Within DFT (r2SCAN), ilmenite silver bismuthate is found to have a resistivity times mean free path along worst axis of 203 ×10⁻¹⁶ Ω m².

ThHfCo2H6 (R-3m) was studied in DFT (r2SCAN), where its resistivity times mean free path along worst axis equals 61.1 ×10⁻¹⁶ Ω m² and its spin polarisation of current equals 100 %.

Within DFT (r2SCAN), Ga2Ni2Mg (P4/mbm) is found to have a resistivity times mean free path along worst axis of 17.9 ×10⁻¹⁶ Ω m².

Ca2Pt4AgSn3 (P-4m2) was studied in DFT (r2SCAN), where its resistivity times mean free path along worst axis equals 24.9 ×10⁻¹⁶ Ω m².

Zr6O (P-31m) was studied in DFT (r2SCAN), where its resistivity times mean free path along worst axis equals 30.5 ×10⁻¹⁶ Ω m².

Within DFT (r2SCAN), SnPtSrGe2 (I4mm) is found to have a resistivity times mean free path along worst axis of 20.9 ×10⁻¹⁶ Ω m².

InIr2RhMg2Y3 (Amm2) was studied in DFT (r2SCAN), where its resistivity times mean free path along worst axis equals 23.1 ×10⁻¹⁶ Ω m².

Within r2SCAN+rVV10, Y4BeI5 (C2/m) is found to have a resistivity times mean free path along worst axis of 164 ×10⁻¹⁶ Ω m².

GaZn2Y (Amm2) was studied in DFT (r2SCAN), where its resistivity times mean free path along worst axis equals 29.0 ×10⁻¹⁶ Ω m².

Within DFT (r2SCAN), Ir6ScY5 (Cmmm) is found to have a resistivity times mean free path along worst axis of 22.1 ×10⁻¹⁶ Ω m².

Within DFT (r2SCAN), Mg2CrRh9 (P4/mmm) is found to have a resistivity times mean free path along worst axis of 13.7 ×10⁻¹⁶ Ω m².

Within DFT (r2SCAN), Zn2Pd5La2 (P4/mmm) is found to have a resistivity times mean free path along worst axis of 16.9 ×10⁻¹⁶ Ω m².

AgPt2Ir (R-3m) was studied in DFT (r2SCAN), where its resistivity times mean free path along worst axis equals 21.0 ×10⁻¹⁶ Ω m².

Within DFT (r2SCAN), ScTi2Mo (P4/mmm) is found to have a resistivity times mean free path along worst axis of 17.3 ×10⁻¹⁶ Ω m² and a spin polarisation of current of 37 %.

Within DFT (r2SCAN), RuNdSi3 (I4mm) is found to have a resistivity times mean free path along worst axis of 20.6 ×10⁻¹⁶ Ω m².

Pt6Y2B (R-3m) was studied in DFT (r2SCAN), where its resistivity times mean free path along worst axis equals 30.5 ×10⁻¹⁶ Ω m².